TASK gives NbMnGaC (space group P-6m2) (remark: another spin order may be lower) a total magnetic moment of 2.81 μB per formula unit. PBEsol gives MnNi5Al4 (space group P4/mmm) a magnetic moment per formula unit of 4.19 μB. r2SCAN predicts that Fe6InSb (space group P4/mmm) (remark: another spin order may be lower) has a total spin moment of 16.06 μB/formula unit. r2SCAN predicts that B2O2S (space group I41) has a magnetic moment of 0.00 μB per formula unit. PBE gives CaB2O4 (space group I-4) a total magnetic moment of 0.00 μB/formula unit. r2SCAN+D4 predicts that HgC4N2H14Br4 (space group P21/c) has a magnetic moment of 0.00 μB/formula unit. r2SCAN+U predicts that CsPb2NpCl8 (space group P-1) has a net moment of 4.00 μB/formula unit. r2SCAN gives Y6N5 (space group C2/m) a net magnetic moment of 0.00 μB/formula unit. r2SCAN predicts that TiNi3PtAl (space group I4/mmm) has a total magnetic moment per formula unit of 0.00 μB. HSE06 predicts that LaAgO2 (space group R-3m) has a magnetic moment of 0.00 μB/formula unit. r2SCAN predicts that Ti8FeCo2 (space group C2/m) has a magnetic moment per formula unit of 0.00 μB. r2SCAN predicts that NaSiB3 (space group R-3m) has a net magnetic moment of 0.00 μB per formula unit. r2SCAN+U predicts that CrSbO3 (space group R-3) has a total spin moment per formula unit of 0.00 μB. r2SCAN gives LiReO4 (space group P42/mnm) a net magnetic moment per f.u. of 0.00 μ_B. PBEsol predicts that CrFe2Co2Ni7 (space group P-4m2) (remark: another spin order may be lower) has a total spin moment of 12.49 μB per formula unit. PBEsol predicts that Na2CuF4 (space group P21/c) has a net magnetic moment of 1.00 μB/formula unit. r2SCAN predicts that Ag2Cu3F10 (space group C2/m) has a total magnetic moment of 1.97 μB per formula unit. r2SCAN+rVV10 predicts that AuInI4 (space group C2/c) has a magnetic moment of 0.00 μB per formula unit. r2SCAN+rVV10 gives BaCd2As2 (space group I4/mmm) a net moment of 0.00 μB/formula unit. PBEsol gives Ni2Mo3O8 (space group P63mc) a total spin moment of 0.00 μB per formula unit. vdW-DF3-opt2 predicts that Sn2SeS (space group Pmc21) has a net magnetic moment of 0.00 μB/formula unit. LDA gives Pt2PdNi3 (space group P2/m) (remark: another spin order may be lower) a total magnetization of 2.85 μB per formula unit. r2SCAN gives LaAlZrO5 (space group C2/c) a magnetic moment of 0.00 μB per formula unit. r2SCAN gives MnF2 (space group Pa-3) a net magnetic moment per f.u. of 0.00 μ_B. r2SCAN+rVV10 gives HgIn2Te4 (space group P212121) a magnetic moment per formula unit of 0.00 μB. r2SCAN+rVV10 predicts that BaMn2Bi2 (space group I4/mmm) has a magnetic moment of 0.00 μB per formula unit. r2SCAN predicts that Hf2ZrS (space group P-6m2) has a magnetic moment of 0.00 μB/formula unit. r2SCAN predicts that YbB2C (space group P42/mbc) has a magnetic moment of 0.00 μB/formula unit. r2SCAN+rVV10 gives Zr3Ru4Bi (space group P4/mmm) a total magnetic moment per formula unit of 0.00 μB. r2SCAN gives MnFeIr4 (space group Pmmm) a total spin moment of 0.00 μB per formula unit. r2SCAN predicts that Ba2Ca2SnSbF (space group Cmcm) has a total magnetic moment per formula unit of 0.00 μB. MS-PBEl predicts that Cr6Al2GaC3 (space group C2/m) (remark: another spin order may be lower) has a net magnetic moment of 4.97 μB per formula unit.